Simulation summary

Compound; Symmetry; System; Method; Remark; Result
Pd(AsF6)2; P-1; -; r²SCAN+rVV10; -; "energy of exfoliation 14.9 meV Å⁻²; E_exfoliation 23 meV/atom; ionisation energy I of the free-standing layer 10.00 eV; E_vac − E_CBM (monolayer) 7.52 eV"
Cd4ZnS5; I-4m2; -; TASK; -; m_h* (harmonic average over directions) 0.468 m_e
IrSbSe; P2_1/c; -; r²SCAN; -; atomic volume 20.9 Å^3/atom
C22H14N4O4; P-1; -; r²SCAN+rVV10 shifted to the HSE06 gap; -; "computed absorption edge offset above E_g 0.01 eV; E_onset (direct absorption, α = 10/μm) 2.01 eV; ideal solar cell efficiency for a 0.5 μm thick absorber with direct absorption only 23.0 %"
Ca2CuO2Cl2; I4/mmm; T = 300 K; r²SCAN; -; "cubic force at classical thermal amplitudes (% of harmonic) 17; percent of heat-carrying phonon scattering due to four-phonon processes 12; tunnelling contribution as a percentage of thermal conductivity 13"
HgCoPu2O8; Cmmm; -; r²SCAN+U; -; "per-atom electron population of the occupied Pu(5f) states 4.7; centroid of the occupied Pu 5f PDOS (E_VBM = 0) -2.17 eV; per-atom electron population of the occupied O(2p) states 4.6; centroid of the occupied O 2p PDOS (E_VBM = 0) -2.98 eV"
GaP(001)–Pt3Pb interface; -; -; r²SCAN with HSE06 band edges; this method failed its lab check; "Schottky barrier height for electrons 1.49 eV; Schottky barrier height for holes 0.74 eV"
Sr2MgRh4Bi3; P-4m2; -; r²SCAN; -; "bare conduction-electron plasma energy E_p 3.39 eV; minimum unscreened plasma energy over polarizations 3.10 eV; energy of the lowest plasmon mode 11.41 eV; plasmonic figure of merit −ε′/ε″ at 633 nm 0.21; solar absorptance α_s (opaque) 44 %; luminous transmittance of a 10 nm thick film 35 %"
ZrNbSi; P4/nmm; -; r²SCAN; -; "optical dielectric constant (real part, 633 nm) 3.1; dielectric loss factor ε″ at 633 nm wavelength 20"
Fm-3m Au(111) on F-43m AlSb(111)B; -; -; r²SCAN+rVV10; this method failed a lab check: work of separation; work of separation 1.61 J/m2
GaAlS3; Cmc2_1; -; rev-vdW-DF2; -; atomic volume 19.6 Å^3/atom
Tl2Mn(SO4)2·6H2O; P21/c; -; r²SCAN+U+rVV10; -; "H–O nearest-neighbor distance 0.98 Å; S–O nearest-neighbor distance 1.48 Å; Mn–O nearest-neighbor distance 2.15 Å; Tl–O nearest-neighbor distance 2.76 Å"
La2PtO4; Cmce; -; r²SCAN; -; energy separation between the two highest valence bands 0.00 eV
Rb3Pa2UAs6; C2/m; -; r²SCAN+rVV10 shifted to the HSE06 gap; -; "index of refraction at 589 nm for light polarized perpendicular to the ab-plane 3.00; index of refraction along a at a wavelength of 589 nm 3.98; refractive index n_b at 589 nm 4.03"
rhombohedral GeTe(11-20) deposited on trigonal CaMg2As2(10-11); -; -; r²SCAN+rVV10; -; "work of separation 0.46 J/m2; shortest interatomic distance across the interface 2.66 Å; interface dipole potential step ΔV 0.69 eV"
NiRuGa2; P4/mmm; -; r²SCAN; -; magnetic moment 0.00 Bohr magnetons per atom
YFe2NiGa4; R-3m; -; PBEsol; -; bulk modulus 124 GPa
TiNi4Rh; P6/mmm; -; r²SCAN with spin–orbit coupling; -; "m_orb(Ti) for M ∥ c -0.005 μ_B; m_orb(Ni) for M ∥ c 0.029 μ_B; local orbital moment on Ti for spin quantisation along the a axis -0.003 μ_B; local orbital moment on Ni for spin quantisation along the a axis 0.024 μ_B"
YSc8; I4/mmm; -; r²SCAN; -; "Y 4d contribution to N(E_F) in states per eV per Y atom 0.97; Sc 3d contribution to N(E_F) in states per eV per Sc atom 0.82"
Zr5AlSn3; P6_3/mcm; -; r²SCAN; -; "temperature coefficient of resistance (TCR) at 300 K 0.36 % per K; volume resistivity at 77 K 12 μΩ cm; 300 K resistivity of a 8 nm line along the most conductive of the three axes 41 μΩ cm; current-weighted electron mean free path at 300 K 3.4 nm; Drude relaxation time at 300 K 9.2 fs; electronic thermal conductivity LσT at 300 K (Wiedemann–Franz) 11 W m-1 K-1"
K2Cu2ThS4; C2/m; T = 300 K; r²SCAN; -; "wavenumber below which modes carry 50% of the heat in a polycrystal with 100 nm grains 46 cm⁻¹; wavenumber below which modes carry 90% of the heat in a polycrystal with 100 nm grains 107 cm⁻¹"
MoIn2SbO8; Cmmm; -; LDA; not the ground state; magnetic moment 0.07 Bohr magnetons per atom
C5H5Br5; P2_1/c; at a pressure of 8 GPa; r²SCAN+D3(BJ); -; computed minimum direct band gap 3.617 eV
PaSb; R-3m; -; HSE06; -; computed band-gap energy 0.00 eV